DFT results

ScRhFeCd in I-4m2; DFT-LDA (remark: another spin order may be lower); net magnetic moment: 1.78 μB per formula unit
VZn2Se4 in I-4; HSE06 hybrid DFT (remark: another spin order may be lower); net magnetic moment: 1.00 μB per formula unit
MnCaO2 in P4/mmm; SCAN (remark: not the ground state); net magnetic moment: 3.60 μB per formula unit
CdAg2GeO4 in Pmn21; r2SCAN meta-GGA; net magnetic moment: 0.00 μB per formula unit
AlIr4RhSc2B2 in Cmmm; r2SCAN meta-GGA; net magnetic moment: 0.00 μB per formula unit
SnAl2I2 in I-4m2; r²SCAN+rVV10; net magnetic moment: 0.00 μB per formula unit
Ti2Ni3Bi3 in C2/m; r²SCAN+rVV10 (remark: the magnetic order is undecided); net magnetic moment: 0.19 μB per formula unit
AlCuCo in P4/nmm; r2SCAN meta-GGA (remark: another spin order may be lower); net magnetic moment: 1.45 μB per formula unit
BaCu2O2 in P-3m1; r2SCAN meta-GGA; net magnetic moment: 0.00 μB per formula unit
TaLaBa2O6 in P21/c; GGA-PBE; net magnetic moment: 0.00 μB per formula unit
Ga6Ba5 in Cmmm; r2SCAN meta-GGA; net magnetic moment: 0.00 μB per formula unit
Ba2Sc12Pd10CuSb12S2 in P-4m2; r2SCAN meta-GGA; net magnetic moment: 0.00 μB per formula unit
Heusler Ni2MnSn in Fm-3m; GGA-PBE; net magnetic moment: 4.08 μB per formula unit
AgHg in Pmma; r2SCAN meta-GGA; net magnetic moment: 0.00 μB per formula unit
CdAl4O7 in C2/c; r²SCAN0; net magnetic moment: 0.00 μB per formula unit
AgCo2 in P-3m1; GGA-PBEsol (remark: another spin order may be lower); net magnetic moment: 3.26 μB per formula unit
HfU2 in P6/mmm; r2SCAN meta-GGA; net magnetic moment: 0.00 μB per formula unit
Pt7Co2 in P-31m; r2SCAN meta-GGA; net magnetic moment: 6.31 μB per formula unit
GaIn3Co8Fe4 in Pm-3m; GGA-PBEsol (remark: another spin order may be lower); net magnetic moment: 20.38 μB per formula unit
Fe11CrSi4 in R-3m; r2SCAN meta-GGA; net magnetic moment: 0.00 μB per formula unit
calcium scandium oxide in Pnma; r2SCAN meta-GGA; net magnetic moment: 0.00 μB per formula unit
Mn7SiO12 in I41/acd; AM05 (remark: in its own antiferromagnetic order); net magnetic moment: 0.00 μB per formula unit
Co6Ti2ZrSc3 in Cmmm; DFT-LDA; net magnetic moment: 0.00 μB per formula unit
Al15AgNi2Co3 in Cm; r2SCAN meta-GGA (remark: another spin order may be lower); net magnetic moment: 2.34 μB per formula unit
rock-salt zirconium monoarsenide; r2SCAN meta-GGA; net magnetic moment: 0.00 μB per formula unit
ramsdellite titanium(IV) oxide; HSE06 hybrid DFT; net magnetic moment: 0.00 μB per formula unit
Ca3Ge2O7 in Cmc21; r2SCAN meta-GGA; net magnetic moment: 0.00 μB per formula unit
Sn24Ge7O40C in P1; r²SCANh; net magnetic moment: 0.00 μB per formula unit
iron orthotantalate in Cm; r2SCAN meta-GGA; net magnetic moment: 0.00 μB per formula unit
Pb4InCs2 in I422; r2SCAN meta-GGA; net magnetic moment: 0.00 μB per formula unit
GaBa2O3 in P-31m; r2SCAN meta-GGA; net magnetic moment: 0.00 μB per formula unit
ZrSc2O5 in P21/c; r2SCAN meta-GGA; net magnetic moment: 0.00 μB per formula unit